DFT results

Task: estimate the r2SCAN+rVV10 result for BaAg₂SnTe₃Se (space group No. 1).
Answer: elastic constant C44 14.1 GPa, elastic constant C55 12.3 GPa, elastic constant C66 11.7 GPa, elastic constant C14 0.1 GPa, elastic constant C15 1.2 GPa and elastic constant C16 -7.3 GPa

Task: estimate the vdW-DF2 result for Ti2VGe2 (space group P4/mbm).
Answer: DOS within ~0.2 eV of E_F 0.612 states/eV per atom

Q: What does r2SCAN + spin-orbit coupling give for Tl2Nb6VCl18 (space group R-3)?
A: The magnetocrystalline anisotropy K is -0.0023 MJ/m³, the anisotropy energy E_ani is -0.0091 meV per magnetic atom and the net spin magnetization is 0.06 T.

Task: estimate the DFT (r2SCAN) result for Zr3NbBi (space group C2/m).
Answer: elastic constant C46 -3.6 GPa

Q: What does hybrid DFT (HSE06) give for TlMnIO₆ (space group No. 149)?
A: The calculated E_g is 2.7 eV.

Task: estimate the DFT (r2SCAN) result for cobalt(III) sulfide (space group No. 167).
Answer: hydrostatic bulk modulus 144 GPa

Q: What does r2SCAN+U shifted to the HSE06 gap give for HfVO4 (space group P2/c)?
A: The direct absorption onset at α = 1 μm⁻¹ is 3.14 eV, the calculated blueshift of the absorption onset from the bandgap is 0.35 eV, the direct absorption onset at α = 10 μm⁻¹ is 4.75 eV, the 589 nm absorption coefficient due to k-conserving transitions is 0.00 per μm and the ideal solar conversion efficiency of a 0.5 micron thick PV cell without phonon-assisted absorption is 3.0 %.

Q: What does DFT (r2SCAN) give for pyrochlore Eu₂Ir₂O₇?
A: The unscreened Drude plasma frequency ħω_p is 1.17 eV, the energy of the lowest-lying plasmon is 1.74 eV, the width Δ(ħω) of the transparency band above the plasmon is 0.00 eV, the opaque-surface solar absorptance α_sol is 67 %, the daylight transmission at 10 nm thickness is 97 % and the average imaginary part of the interband relative permittivity (800–2500 nm) is 13.

Q: What does DFT (r2SCAN) give for LaCu₂SnN (space group No. 63)?
A: The average imaginary part of the interband relative permittivity (800–2500 nm) is 18.

Task: estimate the DFT (r2SCAN) result for CaBiGaO₅ (space group No. 15).
Answer: mean Bader charge on calcium atoms 1.66 e, mean Bader charge on bismuth atoms 2.67 e, mean Bader charge on gallium atoms 1.93 e and mean Bader charge on oxygen atoms -1.25 e

Task: estimate the DFT (r2SCAN) result for 119Sn Mössbauer spectroscopy of Li₂AuSn (space group No. 216).
Answer: isomer shift (IS) at the Sn site relative to CaSnO₃ or SnO₂ 1.79 mm/s and Sn quadrupole splitting 0.00 mm/s

Task: estimate the r2SCAN+rVV10 result for AlHTe (space group No. 1).
Answer: valence band DOS mass 4.4 mₑ, N_V (300 K) 2.3e+20 cm^-3 and splitting of the top two valence bands 0.49 eV

Task: estimate the hybrid DFT (HSE06) result for Ti₂₀Se₁₉ (space group No. 1).
Answer: calculated E_g 0.1 eV

Task: estimate the hybrid DFT (HSE06) result for Tm₆ReO₁₂ (space group No. 148) (remark: 4f levels left out).
Answer: calculated E_g 1.6 eV

Q: What does r2SCAN+rVV10 with HSE06 band edges give for Al at the Ti position (AlTi) in Pb₂Ti₃O₈ (space group No. 12) (site 2a at 0 0 0, in the growth that favours it most)?
A: The E_form at the VBM (q = +1) is 0.75 eV.

Q: What does hybrid DFT (HSE06) give for GaBP₂ (space group No. 160) (+1% biaxial strain in the (10-10) plane)?
A: The calculated E_g is 1.1 eV.

Task: estimate the r2SCAN+rVV10 shifted to the HSE06 gap result for C₁₄H₈Br₂ (space group No. 15).
Answer: static index of refraction (electronic only) 2.01, optical dielectric constant 4.04, n at 589 nm 2.12, birefringence in the long-wavelength limit 0.670, optical anisotropy Δn (589 nm) 0.821 and Abbe number V_d 11

Task: estimate the r2SCAN+rVV10 result for BaGeP (space group No. 51).
Answer: 450 nm reflectance 27 %, 550 nm reflectance 30 %, 633 nm reflectance 31 % and 650 nm reflectance 31 %

Task: estimate the r2SCAN + spin-orbit coupling result for holes in KLa2NbO6 (space group C2/m) (remark: The holes are so heavy that they may hop rather than move in bands, which the calculation assumes).
Answer: S at carrier concentration 1e+18 cm⁻³ and T = 300 K 770 μV/K, S at carrier concentration 1e+19 cm⁻³ and T = 300 K 572 μV/K, S at carrier concentration 1e+20 cm⁻³ and T = 300 K 374 μV/K and S at carrier concentration 1e+21 cm⁻³ and T = 300 K 179 μV/K

Task: estimate the DD-r2SCANH with spin-orbit coupling result for In₄SeS₅ (space group No. 59).
Answer: minimum direct energy gap less the fundamental gap with the dielectric-dependent hybrid DD-r²SCANH 0.00 eV

Task: estimate the r2SCAN+rVV10 result for ZnAl₂Te₂Se₂ (space group No. 1).
Answer: CBM effective mass 0.27 mₑ

Q: What does DFT (r2SCAN) give for Mg₃Au₂Ga₃ (space group No. 63)?
A: The unscreened Drude plasma frequency ħω_p is 5.34 eV, the lowest unscreened intraband plasma energy over electric-field directions is 4.14 eV, the energy of the lowest-lying plasmon is 13.10 eV, the plasmonic quality factor −ε_1/ε_2 at 633 nm is 0.60, the opaque-surface solar absorptance α_sol is 28 % and the daylight transmission at 10 nm thickness is 22 %.

Q: What does DFT (r2SCAN) give for Ti₂VZn (space group No. 123)?
A: The atomic volume is 16 Å³ per atom.

Task: estimate the PET-OMat-S (machine-learned potential) result for VOsPt2 (space group P4/mmm).
Answer: elastic stiffness constant C44 181.7 GPa, Poisson's ratio (Hill) 0.267, longitudinal sound speed in the polycrystalline material 5.114 km/s, polycrystalline transverse sound velocity 2.883 km/s and Debye temperature from elastic wave velocities 391.1 K